| crystal | symmetry | functional | m_spin(V) [μ_B] |
|---|---|---|---|
| VCl3 | R-3 | vdW-DF-cx | 1.69 |